Calculated properties

crystal  space group  theory  magnetic moment [μB/formula unit]
RuNi5  #59  DFT-PBEsol  2.58